Compound  Symmetry  Functional  Result
Na₂Ca₃Si₃O₁₀  C2/c, no. 15  r²SCAN  conduction-band density-of-states effective mass 0.49 m0; conduction-band effective DOS at room temperature 8.6e+18 cm⁻³; energy distance from the lowest conduction band to the next 1.12 eV; hole effective mass 31 m0; density-of-states mass md* for holes 17 m0; 300 K effective density of valence-band states NV 1.7e+21 cm⁻³
CuSnSeF  P4/nmm  r²SCAN  energy above the convex hull 111 meV atom⁻¹; cohesive energy per atom 3.62 eV/atom; theoretical density 6.58 g/cc; energy of formation including the spin-orbit interaction -0.973 eV/atom
full-Heusler Ru2CrAl  Fm-3m  r²SCAN  Ru 4d projected DOS at the Fermi level (states/eV per Ru atom) 0.62; Cr 3d projected DOS at the Fermi level (states/eV per Cr atom) 1.28; Al 3p projected DOS at the Fermi level (states/eV per Al atom) 0.22
cotunnite-type CaF₂  -  r²SCAN  net spin moment 0.00 μB per atom